We ran r2SCAN+D3(BJ) on zinc-blende AlP [F-43m] and found that its unit cell volume (8 atoms) is 162.6 Å³ and its volume per atom is 20.33 Å³.
We ran r2SCAN on CSi3O8 [C2/m] and found that its unit cell volume is 182.6 Å³ and its number of atoms in the cell is 24.
When MgAl2SiAs4 [I-42m] is calculated with r2SCAN+rVV10, the unit cell volume is 367.2 Å³ and the number of atoms in the cell is 16.
When CrVMoO7 [P-1] is calculated with r2SCAN+U, the unit cell volume (Z = 2) is 279.2 Å³.
We ran r2SCAN+rVV10 on C8H8ClCuN2 [P-1] and found that its unit cell volume (Z = 2) is 422.4 Å³.
When titanium dioxide-B is calculated with PBE, the unit cell volume is 291.8 Å³ and the number of atoms in the cell is 24.
We ran LDA on CsCl-type sodium bromide and found that its unit cell volume (2 atoms) is 46.94 Å³ and its volume per atom is 23.47 Å³.
When lead dioxide (PbO2) [P-3m1] is calculated with r2SCAN, the unit cell volume is 45.51 Å³ and the number of atoms in the cell is 3.
We ran r2SCAN on Ca2Pt2O5 [P2_1/c] and found that its unit cell volume is 449.3 Å³, its number of formula units Z is 4 and its volume per atom is 12.48 Å³.
We ran MACE-MPA-0 (machine-learned potential) on bcc niobium and found that its unit cell volume is 36.50 Å³, its number of atoms in the cell is 2 and its volume per atom is 18.25 Å³.
When L21 VMn2Si is calculated with PBEsol, the unit cell volume is 175.6 Å³ and the number of formula units Z is 4.
When PdTi8As4Te8 [R3m] is calculated with r2SCAN, the unit cell volume (hexagonal axes, 63 atoms) is 1514 Å³.
When InAlS2 [Ima2] is calculated with PBEsol, the unit cell volume (16 atoms) is 368.6 Å³.
When Cd3HgTe4 [P-43m] is calculated with PBEsol+D3(BJ), the unit cell volume is 262.4 Å³ and the number of formula units Z is 1.
When Li2CuSn [F-43m] is calculated with PBE, the unit cell volume is 251.0 Å³ and the number of atoms in the cell is 16.
When YInGa4Al2N8 [Cm] is calculated with MACE-MPA-0 (machine-learned potential), the unit cell volume (32 atoms) is 404.2 Å³.
When Ni3Ag3Sn2 [Pmm2] is calculated with PBE, the unit cell volume is 129.7 Å³ and the number of formula units Z is 1.
We ran GFN1-xTB (tight binding) on beryllium telluride (BeTe) [P-3m1] (remark: doubtful: it relaxed to a cell whose proportions differ from the given one's by over 8%) and found that its unit cell volume (4 atoms) is 95.38 Å³ and its volume per atom is 23.85 Å³.
We ran sX-LDA on Al4P3As [Pmm2] and found that its unit cell volume is 163.0 Å³ and its number of formula units Z is 1.
We ran r2SCAN on ScAu2 [I4/mmm] and found that its unit cell volume is 110.0 Å³ and its number of atoms in the cell is 6.
We ran PBEsol on Mg3Cd2Be3S8 [Cmm2] and found that its unit cell volume is 625.3 Å³ and its number of formula units Z is 2.
We ran r2SCAN+rVV10 on Ga3Bi5 [Pmna] and found that its unit cell volume (64 atoms) is 1852 Å³ and its volume per atom is 28.93 Å³.
When Ta2MoN3 [P-6m2] is calculated with PBEsol, the unit cell volume (6 atoms) is 62.56 Å³.
We ran PBEsol on NiAs-type titanium monosulfide and found that its unit cell volume is 57.05 Å³ and its number of formula units Z is 2.
We ran PBEsol on Y6CoBr10 [P-1] and found that its unit cell volume is 509.9 Å³, its number of formula units Z is 1 and its volume per atom is 29.99 Å³.
We ran r2SCAN on GdIn3O6 [Pcca] and found that its unit cell volume is 1101 Å³ and its number of formula units Z is 8.
We ran r2SCAN on RbHf4N5 [R-3m] and found that its unit cell volume (hexagonal axes, 30 atoms) is 398.1 Å³.
When R8 silicon [R-3] is calculated with PBEsol, the unit cell volume (hexagonal axes) is 425.8 Å³ and the number of atoms in the cell is 24.
We ran r2SCAN+D3(BJ) on SnReS2Se2 [P3m1] and found that its unit cell volume (6 atoms) is 129.3 Å³ and its volume per atom is 21.55 Å³.
We ran rSCAN on luzonite Ga3AlAs4 [P-43m] and found that its unit cell volume is 183.1 Å³ and its number of atoms in the cell is 8.
We ran LDA on aluminum (Al) [Ia-3d] and found that its unit cell volume is 361.3 Å³, its number of atoms in the cell is 16 and its volume per atom is 22.58 Å³.
When Hf2GaAl3 [R-3m] is calculated with AM05, the unit cell volume (hexagonal axes) is 300.4 Å³, the number of formula units Z is 3 and the volume per atom is 16.69 Å³.